Computed values

[HSE06+D3] matlockite-type strontium fluorochloride: cell volume V = 115.1 Å³, number of atoms in the cell = 6, volume per atom = 19.18 Å³
[PET-OMat-S (machine-learned potential)] monoclinic SnCu2SeS2 [C2/m] (remark: doubtful: it relaxed to a cell whose proportions differ from the given one's by over 8%): cell volume (Z = 4) = 520.5 Å³, volume per atom = 21.69 Å³
[PBEsol] W2Cr4GeSi [P4/mmm]: conventional cell volume = 102.6 Å³, number of formula units Z = 1
[vdW-DF-cx] LiCAF (LiCAF): unit cell volume = 212.2 Å³, number of formula units Z = 2